## rhombohedral Bi$_2$Te$_3$ [R$\bar{3}$m, No. 166]
revPBE results
remark: it relaxed far from the starting structure; the highest polar mode's
TO(Γ) frequency: 134 1/cm